Simulation summary

According to r²SCAN+rVV10, glassy Si-B-Ti-O (cation ratio Si:B:Ti = 50:31:19) (remark: a learned potential made the glass) has a mean Born charge (B) of 2.44 e, a mean Born charge (O) of -1.74 e, a mean Born charge (Si) of 3.43 e and a mean Born charge (Ti) of 3.90 e.